At the DFT-PBEsol level, zinc-blende SiGe shows a cell volume of 171.6 Å³ and a number of formula units Z of 4.